compound  symmetry  case  method  remark  m_e* [m0]
rhombohedral Cs8HBr4Cl3  R-3m  -  r2SCAN+rVV10  -  0.58
monoclinic C11H14O8  P2_1  -  r2SCAN+rVV10  -  5.80
rhombohedral CrSrLi3N3  R-3  -  r2SCAN meta-GGA  -  5.80
orthorhombic ordered Cd0.5Hg0.25Zn0.25S  Pmm2  -  DFT (PBEsol)  -  0.09
hexagonal AlLiO2  P6_3/mmc  at 12 GPa  DFT (PBEsol)  -  0.51
monoclinic HfTlSe2Cl  P2_1/m  -  DFT (PBEsol)  doubtful  0.65
monoclinic BaMnP2O8  C2/m  -  r2SCAN+U  -  16.00
tetragonal TiCaO3  -  +0.8% uniaxial strain along [100]  HSE06 hybrid DFT  doubtful  0.77